Calculations on cubic TaC with PET-OMAD-S (machine-learned potential) yield a unit-cell volume of 87.53 Å³ and a number of atoms in the cell of 8. Calculations on monoclinic NbP₂ [C2/m] with AM05 yield a unit-cell volume (Z = 4) of 185.8 Å³. Calculations on NbMo2O6 [P42/mnm] with r2SCAN yield a unit cell volume of 207.0 Å³, a number of formula units Z of 2 and a volume per atom of 11.50 Å³. With r2SCAN, we obtain for YMgAu4Al2 [R-3m] a cell volume (hexagonal axes) of 443.3 Å³ and a number of atoms in the cell of 24. With r2SCAN, we obtain for tetragonal Cu₂PtGe [P4/mmm] a unit cell volume (Z = 1) of 53.52 Å³. With Stillinger-Weber (force field), we obtain for orthorhombic Cd₄S₃Te [Amm2] a volume of the conventional unit cell of 430.9 Å³ and a number of atoms in the cell of 16. Calculations on hexagonal Sn₄N₂TeSe [P6̄m2] with HSE06 yield a unit-cell volume (8 atoms) of 163.7 Å³. With r²SCAN+rVV10, we obtain for monoclinic Tl₃GdS₃ [P2₁/m] a cell volume V (Z = 2) of 403.2 Å³ and a volume per atom of 28.80 Å³. Calculations on cubic CdO₂ [Pa3̄] with r2SCAN yield a cell volume V of 151.5 Å³ and a number of atoms in the cell of 12. Calculations on rhombohedral BaTiO3 [R3m] with MACE-MPA-0 (machine-learned potential) yield a unit cell volume (hexagonal axes, 15 atoms) of 202.2 Å³. Calculations on rhombohedral CoPtGe₄ [R3̄m] with r²SCAN+rVV10 yield a volume of the unit cell (hexagonal axes) of 290.8 Å³ and a number of formula units Z of 3. Calculations on orthorhombic La₅Ni₂Al₃ [Cmcm] with r2SCAN yield a volume of the unit cell of 1027 Å³ and a number of formula units Z of 4. With SevenNet-l3i5 (machine-learned potential), we obtain for tetragonal Ruddlesden-Popper Sr₃Hf₂O₇ a unit cell volume (24 atoms) of 359.4 Å³ and a volume per atom of 14.98 Å³. With Stillinger-Weber (force field), we obtain for tetragonal CdZn₂Te₃ [I4̄m2] a unit cell volume of 361.8 Å³, a number of formula units Z of 2 and a volume per atom of 30.15 Å³. Calculations on rhombohedral Ti₂Pb₃C₃Sn₂ [R3m] with LDA yield a unit cell volume (hexagonal axes, 30 atoms) of 592.6 Å³. Calculations on rhombohedral Hg₃S₂Se [R3m] with r²SCAN+SOC yield a unit-cell volume (hexagonal axes, Z = 3) of 484.1 Å³.